{"compound": "CuInSnTe3Se", "space_group": "P1", "method": "HSE06 hybrid DFT", "E_form [eV/atom]": -0.36}